Simulation summary

| compound | symmetry | functional | remark | result |
|---|---|---|---|---|
| FeB₂ | R3̄m | r2SCAN meta-GGA | - | unit-cell volume (hexagonal axes, 18 atoms) 134.6 Å³ |
| Mn2FeGa | F-43m | HSE12 | doubtful | unit-cell volume 249.8 Å³; number of atoms in the cell 16; volume per atom 15.61 Å³ |
| Ca₂ErPaSb₄ | P2/m | r2SCAN+rVV10 | - | unit-cell volume 244.6 Å³; number of atoms in the cell 8; volume per atom 30.57 Å³ |
| NbSiS | Immm | DFT (PBE) | - | unit-cell volume (Z = 4) 198.7 Å³; volume per atom 16.56 Å³ |
| MnFeP₂Te₆ | R3 | rVV10 | doubtful | unit-cell volume (hexagonal axes, 30 atoms) 779.5 Å³ |
| Mg₂Cd₂S₃Se | Pmmm | HSE06 hybrid DFT | - | unit-cell volume 158.4 Å³; number of atoms in the cell 8 |
| ilmenite (FeTiO₃) | - | B3LYP | - | unit-cell volume (hexagonal axes) 325.2 Å³; number of atoms in the cell 30 |
| BaHfBi₂ | R3̄m | r2SCAN+rVV10 | - | unit-cell volume (hexagonal axes, Z = 3) 403.7 Å³ |
| ReSeTe | P6̄m2 | PBE+D3(BJ) | - | unit-cell volume (6 atoms) 130.0 Å³ |
| PtSe | P4₂/m | DFT (PBEsol) | - | unit-cell volume (Z = 8) 311.3 Å³; volume per atom 19.46 Å³ |
| NaAlThO4 | Pnma | HSE06 hybrid DFT | - | unit-cell volume 405.7 Å³; number of atoms in the cell 28 |
| CaHfSiO₅ | C2/c | DFT (PBEsol) | - | unit-cell volume 403.3 Å³; number of atoms in the cell 32 |
| RbPrO₂ | R3̄m | r2SCAN meta-GGA | - | unit-cell volume (hexagonal axes) 225.1 Å³; number of formula units Z 3 |
| Ba3Si4 | P42/mnm | DFT (PBEsol) | - | unit-cell volume (Z = 4) 832.9 Å³ |
| Co4PtSi5 | P4/m | SevenNet-l3i5 (machine-learned potential) | - | unit-cell volume (10 atoms) 114.2 Å³ |
| InAl3PAs3 | Pmm2 | GFN1-xTB (tight binding) | - | unit-cell volume 182.5 Å³; number of atoms in the cell 8 |